[SCAN] rutile GeO2 (P4_2/mnm, #136), under biaxial strain of -1.2% in the (001) plane: energy relative to the unstrained cell = 4.170 meV/atom, mean in-plane stress, positive in tension = -5.413 GPa